DFT results

r2SCAN meta-GGA gives monoclinic Na$_{2}$NpO$_{3}$ (C2/m) a unit cell volume (24 atoms) of 340.6 Å³.
SOGGA gives monoclinic PdPt$_{3}$Te$_{4}$ (C2/m) a unit cell volume of 335.7 Å³, a number of atoms in the cell of 16 and a volume per atom of 20.98 Å³.
r2SCAN+D4 predicts that monoclinic ScAsS$_{3}$ (P2$_{1}$/m) has a cell volume V of 215.6 Å³ and a number of formula units Z of 2.
r2SCAN meta-GGA gives NaLuS2 (R-3m) a unit cell volume (hexagonal axes) of 259.2 Å³ and a number of formula units Z of 3.
r2SCAN meta-GGA gives orthorhombic Cs$_{2}$CrSe$_{2}$ (Immm) a cell volume (10 atoms) of 340.0 Å³.
r2SCAN+rVV10 gives trigonal Mg$_{3}$AsP (P3m1) a unit cell volume of 100.8 Å³ and a number of formula units Z of 1.
r2SCAN meta-GGA predicts that monoclinic Ca$_{2}$PdSi (P2$_{1}$/m) has a unit cell volume (8 atoms) of 197.4 Å³.
r2SCAN meta-GGA predicts that rhombohedral Tm$_{2}$H$_{4}$S (R$\bar{3}$m) has a unit-cell volume (hexagonal axes, 21 atoms) of 234.2 Å³.
PBE+U gives Ag2Ni2Si2O7 (Ama2) a volume of the unit cell (Z = 4) of 680.7 Å³.
mBEEF predicts that TaVIr10 (C2/m) has a cell volume V (Z = 2) of 330.3 Å³.
r2SCAN+rVV10 predicts that orthorhombic HgCdAsBr (Pmma) has a volume of the unit cell (Z = 4) of 486.9 Å³.
r2SCAN meta-GGA gives GaCrS3 (Pnma) a conventional cell volume of 416.8 Å³ and a number of atoms in the cell of 20.